Formula	Space group	System	Method	Remark	Result
Pd-Pt-Bi compound PdPt2Bi	Imma, #74	-	r2SCAN	-	average QTAIM atomic volume of Pd 15.9 Å^3; average QTAIM atomic volume of Pt 18.9 Å^3; average QTAIM atomic volume of Bi 17.9 Å^3
ScAgAs2	P4/nmm	-	LDA	doubtful: it includes the strain energy of another functional's geometry	enthalpy of formation -0.66 eV atom⁻¹
Sc-Ir-Co compound Sc3Ir2Co	P-3m1, #164	neutral Ir-site vacancy (site 1 of 3), 36-atom supercell	r2SCAN	-	density of states N(E) averaged over approximately EF ± 0.4 eV 0.453 states/eV per atom; spin polarization ratio near the Fermi energy -5.35 %; net spin magnetic moment per cell 1.891 μ_B; maximum site-projected spin moment 1.245 μ_B
Zr-Ta-Mo compound ZrTa4Mo5	P4/mmm, #123	-	r2SCAN	-	nearest-neighbour bond length d(Ta–Mo) 2.77 angstrom; nearest-neighbour bond length d(Zr–Mo) 2.88 angstrom